DFT (r2SCAN) run on tetragonal YMn2SiP (I4mm) (remark: without LO-TO splitting) finished: ω_max(Γ) = 388 cm^-1
DFT (r2SCAN) run on Y2Co2B2C (C2/m) finished: ω_p = 3.03 eV, v_F,rms = 3.43 ×10⁵ m/s, interconnect figure of merit ρλ = 19.4 ×10⁻¹⁶ Ω m², ω_p,min = 2.31 eV, maximum plasma energy ħω_p = 3.63 eV, ρ_0λ along the best axis = 13.8 ×10⁻¹⁶ Ω m²
r²SCAN+U run on orthorhombic LaTiO3 (Pnma) finished: Néel temperature = 40 K, T_MF = 61 K, Weiss constant θ = -4.8 K, energy span of the magnon dispersion = 46 meV, maximum magnon velocity v_max = 10 km/s, slowest magnon speed = 6.2 km/s; vs lab value: Néel temperature = 146 K (perovskite, most stoichiometric samples)
r²SCAN with HSE06 band edges run on triclinic Au3ScO6 (P-1), magnesium substitutional on scandium (Mg_{Sc}), chemical potential limit: equilibrium with host decomposition phases (remark: further charges may be stable) finished: ΔE_f(q = 0) with the Fermi energy at the VBM = 0.92 eV, ΔE_f(q = -1) with the Fermi energy at the VBM = 1.28 eV
DFT (r2SCAN) run on V2GeC MAX phase, (10-11) surface, outermost layer V, subsurface C and, on the other side, outermost layer Ge, subsurface V and C finished: averaged surface energy E_surf = 2.05 J/m², tensile surface stress averaged over both faces and all in-plane directions = 2.4 N/m
r²SCAN+rVV10 shifted to the HSE06 gap run on triclinic KSbSe2 (P-1) finished: computed onset energy in excess of the band gap E_g = 0.08 eV, direct absorption onset at α = 10 μm⁻¹ = 2.48 eV, absorption coefficient at 589 nm from direct transitions = 0.00 per μm, η_max of an ideal 0.5 μm thick solar cell (direct transitions only) = 18.5 %
r²SCAN+U run on tetragonal Sr4Cr3O10 (I4/mmm) finished: volume scaling exponent of the magnetic moment = 0.62, bulk modulus (K) = 158 GPa
DFT (r2SCAN) run on V7Co (I4/mmm) finished: magnetic moment on the cobalt atom = 1.04 Bohr magnetons
DFT (r2SCAN) run on monoclinic LaY2N3 (C2/m) finished: C11 = 287 GPa, C12 = 86.2 GPa, C13 = 84.1 GPa, C22 = 283 GPa, C23 = 84.1 GPa, C33 = 298 GPa
DFT (r2SCAN) run on rhombohedral Pb4CdSTe4 (R-3m), biaxial ε_∥ = -1.6%, (0001) plane finished: computed direct band gap = 1.058 eV
DFT (r2SCAN) run on tetragonal CrAu12Zn3 (P4/mmm) finished: shortest Au–Au distance = 2.86 angstrom, nearest-neighbour bond length d(Au–Zn) = 2.86 angstrom, nearest-neighbour bond length d(Cr–Au) = 2.87 angstrom
r²SCAN+rVV10 run on CdTh4Te3 (Im-3m) finished: bulk elastic modulus = 84 GPa
vdW-DF2 run on SrPtAuAl5 (Imm2), (100) surface, 10.3 Å film finished: mean density of states in a window of roughly ±0.2 eV centred on E_F = 0.421 states/eV per atom
r²SCAN shifted to the HSE06 gap run on monoclinic CsAu(SeO4)2 (C2/m) finished: direct absorption onset at α = 1 μm⁻¹ = 3.74 eV, computed onset energy in excess of the band gap E_g = 0.55 eV, direct absorption onset at α = 10 μm⁻¹ = 3.80 eV, absorption coefficient at 589 nm from direct transitions = 0.00 per μm, η_max of an ideal 0.5 μm thick solar cell (direct transitions only) = 0.5 %
DFT (r2SCAN) run on Sr2Ag4InSn3 (P-4m2) finished: spectral reflectance R(λ) at 450 nm = 39 %, spectral reflectance R(λ) at 550 nm = 49 %, spectral reflectance R(λ) at 633 nm = 64 %, spectral reflectance R(λ) at 650 nm = 66 %
r²SCAN+rVV10 shifted to the HSE06 gap run on SnSbF5 (Pbcm) finished: long-wavelength index of refraction = 1.78, electronic part of the relative permittivity (ε_el) = 3.18, real refractive index (589 nm) = 1.82, zero-frequency electronic birefringence Δn(0) = 0.058, optical birefringence at 589 nm = 0.066, Abbe number V_d = 28